Computed values

r²SCAN with HSE06 band edges predicts that the germanium vacancy (VGe) in pyrochlore yttrium pyrogermanate has a (-3/-4) thermodynamic transition level above the valence band edge of 2.67 eV and a (-3/-4) thermodynamic transition level below the conduction band edge of 2.52 eV.
DFT-r2SCAN gives intermetallic LuRuIrGa2 (I-4m2) an average volume per atom of 17.4 A^3/atom.
DFT-r2SCAN gives intermetallic ZrPd2Pt8 (C2/m) an EFG Vzz (Zr) of -1.75 ×10²¹ V/m², a ηQ(Zr) of 0.06, a Zr quadrupolar coupling constant CQ (absolute value) of 7.46 MHz, a frequency of the uppermost Zr NQR line of 2.24 MHz and an EFG Vzz (Pd) of 1.42 ×10²¹ V/m².
DFT-r2SCAN predicts that AlHf4S8 (F-43m) has an Al-3p N(EF) per eV per Al atom of 0.018, a Hf-5d N(EF) per eV per Hf atom of 0.82 and a S-3p N(EF) per eV per S atom of 0.077.
r²SCAN with spin–orbit coupling predicts that hole carriers in NaSr3Be3(BO3)3F4 (R3m) has a S (900 K, doping 1e+18 cm⁻³) of 740 uV/K, a S (900 K, doping 1e+19 cm⁻³) of 541 uV/K, a S (900 K, doping 1e+20 cm⁻³) of 344 uV/K and a S (900 K, doping 1e+21 cm⁻³) of 150 uV/K.
r²SCAN+rVV10 gives K2PbSeS (P2_1/m) an average Bader volume per K atom of 22.7 Å³, an average Bader volume per Pb atom of 28.6 Å³, an average Bader volume per Se atom of 45.2 Å³ and an average Bader volume per S atom of 40.2 Å³.
DFT-r2SCAN gives the (110) facet of lutetium copper oxide (LuCu2O4) (C2/c) (outermost layer a half layer of Cu, subsurface LuO) a workfunction of 5.34 eV.
DFT-r2SCAN gives a phosphorus–vacancy defect pair (PSi–VO) in alpha-quartz silica (remark: P_Si–v_O(+3) may not be converged; the host may rearrange around P_Si–v_O(+2)) a (+3/+2) thermodynamic transition level above the valence band edge of 0.01 eV.
r²SCAN with HSE06 band edges predicts that Fr vacancy in Fr2ZrW3O12 (C2) (in the growth that favours it most) has a defect formation enthalpy with the Fermi energy at midgap of 0.90 eV.
DFT-HSE06 predicts that the Cd5TeS4(1110) surface (I-4m2) (outermost layer Cd5TeS4, subsurface Cd5TeS4, from the bulk band edges) has a surface ionization potential (IP) of 5.91 eV.
DFT-r2SCAN predicts that BaCa(HPO4)2 (P2_1/c) has an occupation n_5p per Ba atom of 6.0, a centroid of the occupied Ba 5p PDOS (E_VBM = 0) of -10.16 eV, an occupation n_1s per H atom of 0.4, a centroid of the occupied H 1s PDOS (E_VBM = 0) of -7.68 eV, an occupation n_3p per P atom of 1.1 and a centroid of the occupied P 3p PDOS (E_VBM = 0) of -4.75 eV.
DFT-PBEsol predicts that tungsten at the bismuth position (WBi) in La4BiAs2Se (P2/m) (1 in 4) has an energy of substitution of 6.03 eV.